Calculated properties

r2SCAN predicts that AlAg4Tm in Cmc2_1 has a conventional cell volume of 442.6 Å³ and a number of formula units Z of 4.
PET-MAD-S 1.6 (machine-learned potential) predicts that α-quartz SiO2 has a cell volume V (Z = 3) of 113.9 Å³.
PBEsol predicts that PbRhTiLi in F-43m has a cell volume of 252.2 Å³ and a number of atoms in the cell of 16.
HSE06 predicts that PtTa2Ge2 in C2/m has a unit cell volume (20 atoms) of 328.7 Å³.
HSE06 gives Sr2LuBiO6 in P21/c a cell volume of 289.0 Å³, a number of formula units Z of 2 and a volume per atom of 14.45 Å³.
MACE-MPA-0 (machine-learned potential) predicts that Ag3LiPd2Y6 in I4mm has a unit cell volume (Z = 2) of 566.0 Å³.
r2SCAN+D3(BJ)-ATM gives HfSi2Ge3N8 in C2/m a cell volume V of 278.0 Å³ and a number of formula units Z of 2.
r2SCAN+rVV10 predicts that δ-NH4Br has a unit-cell volume (6 atoms) of 63.30 Å³ and a volume per atom of 10.55 Å³.
PET-OMat-S (machine-learned potential) gives Na2TeO4 in I4/mmm a volume of the conventional unit cell of 189.0 Å³, a number of atoms in the cell of 14 and a volume per atom of 13.50 Å³.
PBE+D3(BJ) gives hexagonal LiO in P63/mmc a unit-cell volume (8 atoms) of 64.72 Å³ and a volume per atom of 8.090 Å³.
r2SCAN gives BeTi in Cmcm a cell volume V of 103.8 Å³ and a number of formula units Z of 4.
PBE predicts that Al4P3N in P-43m has a unit cell volume (8 atoms) of 141.7 Å³.
rigid-ion Morse (force field) predicts that Sc2O3 in P-4m2 has a unit cell volume (5 atoms) of 69.04 Å³.
r2SCAN predicts that InO3H3 in R-3 has a conventional cell volume (hexagonal axes) of 761.9 Å³, a number of formula units Z of 12 and a volume per atom of 9.070 Å³.
MACE-MPA-0 (machine-learned potential) predicts that V5Ti in Cmmm has a unit cell volume (Z = 2) of 166.5 Å³.
MACE-MPA-0 (machine-learned potential) gives Ba3Bi2O8 in R-3m a volume of the unit cell (hexagonal axes) of 761.1 Å³ and a number of atoms in the cell of 39.
vdW-DF2 gives GaGe in F-43m a unit-cell volume of 221.9 Å³ and a number of formula units Z of 4.
SCAN+rVV10 gives Mo7Ta in P4/mmm a unit cell volume (8 atoms) of 125.9 Å³ and a volume per atom of 15.74 Å³.
r2SCAN+rVV10 predicts that Ag3In2(PO4)3 in C2/c has a cell volume V (80 atoms) of 970.4 Å³ and a volume per atom of 12.13 Å³.
PBEsol gives AlAgCa2S4 in I-42m a unit-cell volume (Z = 2) of 402.8 Å³.
r2SCAN gives La2CuGaSi in Cmcm a cell volume of 477.2 Å³, a number of atoms in the cell of 20 and a volume per atom of 23.86 Å³.
r2SCAN predicts that AuScO2 in P63/mmc has a unit-cell volume of 110.4 Å³ and a number of atoms in the cell of 8.
r2SCAN+U gives MgZnNiTi3O9 in P3 a volume of the unit cell (Z = 2) of 307.2 Å³.
r2SCAN+rVV10 predicts that Bi2CaO6 in P4_2/mnm has a volume of the conventional unit cell (18 atoms) of 251.6 Å³ and a volume per atom of 13.98 Å³.